crystal & space group & system & experiment & method & remark & result \\
\hline
orthorhombic calcium metagermanate perovskite & - & F$_{i}$ & - & r²SCAN, against HSE06's band edges & - & defect's donor level, below the conduction-band bottom 1.25 eV; defect's acceptor level, above the valence-band top 2.63 eV; defect's deepest level, from the nearer band edge 1.25 eV \\
beta-silicon nitride & - & (21-30) face & Si3N4 (phase not stated): mean surface energy = 1.8 J/m² (powder, clean, not oxidised) & DFT (r2SCAN) & - & surface energy 2.44 J/m2 \\
CsBa$_{2}$PuO$_{5}$ (cesium barium plutonium oxide) & Immm, #71 & - & - & r²SCAN+U & - & energy above hull 0.0 meV/atom; density 6.75 g/cm³ \\
CdSbP & C2, #5 & valence-band holes & - & HSE06+SOC & - & Seebeck coefficient at 300 K (doping 1e+18 per cm³) 437 μV/K; Seebeck coefficient at 300 K (doping 1e+19 per cm³) 248 μV/K; Seebeck coefficient at 300 K (doping 1e+20 per cm³) 101 μV/K; Seebeck coefficient at 300 K (doping 1e+21 per cm³) 30 μV/K \\
Sb2Ti4O11 & C2/m & - & - & DFT-LDA & - & energy of formation -2.79 eV/atom \\
BaSrAl2 & Amm2 & - & - & DFT (r2SCAN) & - & magnetisation 0.020 T; spin polarisation at Fermi level -7 % \\
Dy$_{2}$Mn$_{12}$P$_{7}$ (dysprosium manganese phosphide) & P-6, #174 & - & - & DFT (r2SCAN) & 4f moments left out & log moment slope with log volume 1.29; hydrostatic bulk modulus 89.0 GPa \\
CaAgAl6 & P4/mmm & neutral Al vacancy (5-fold site), 32-atom cell & - & hybrid DFT (HSE06) & - & density of states within about 0.4 eV of the Fermi level 0.237 states/eV per atom \\
zinc-blende Si$_{0.5}$Ge$_{0.5}$ & - & (Sb$_{Si}$–F$_{i}$) defect complex, an ordered alloy & - & hybrid DFT (HSE06) & F_i can rearrange into a lower defect & binding energy (positive if they attract) (Sb_Si(+1) + F_i(-1) → Sb_Si–F_i(0)) 0.39 eV \\
MoRh intermetallic & Cmmm, #65 & - & - & hybrid DFT (HSE06) & - & volume 14.4 Å³/atom \\
K$_{2}$PdICl$_{3}$ & Amm2, #38 & - & - & r²SCAN+rVV10 & - & mean Bader charge (K) 0.86 e; mean Bader charge (Pd) 0.49 e; mean Bader charge (I) -0.35 e; mean Bader charge (Cl) -0.62 e \\
layered lithium niobite & - & (10-11) face, top layer half a plane of Li, then Nb, from the bulk band edges & - & hybrid DFT (HSE06) & - & surface ionization energy 3.73 eV \\
glaserite-type Rb$_{3}$NaRu$_{2}$O$_{8}$ & - & species: O2 & - & DFT (r2SCAN) & - & energy to give off O2 2.32 eV per molecule; mass that the first step gives off as O2 1.8 % \\
MgCu$_{5}$S$_{3}$Te$_{3}$ & P3m1, #156 & - & - & MACE-MPA-0 (machine-learned potential) & - & volume 22.3 Å³/atom \\
Ca$_{2}$GaBiSb (calcium gallium bismuth antimonide) & Pmmn, #59 & - & - & r²SCAN+rVV10 & - & states at Fermi level with spin-orbit coupling 0.32 per eV per atom \\
SrHfO$_{3}$ (strontium hafnate) & P4/mbm, #127 & valence-band holes & - & r²SCAN+SOC & - & Seebeck coefficient at 600 K (doping 1e+18 per cm³) 782 μV/K; Seebeck coefficient at 600 K (doping 1e+19 per cm³) 584 μV/K; Seebeck coefficient at 600 K (doping 1e+20 per cm³) 387 μV/K; Seebeck coefficient at 600 K (doping 1e+21 per cm³) 206 μV/K \\